Computed values

The (11-20) surface of rhombohedral CdIn4Sb4S (R3m, #160) was studied in the study of adsorption in HSE06 (starting from r²SCAN+rVV10's structures), where its adsorption energy of O by HSE06 equals 1.49 eV.